Simulation summary

Na2SiBrI5 (space group I4mm)
functional: r2SCAN
unit-cell volume (18 atoms): 732.4 Å³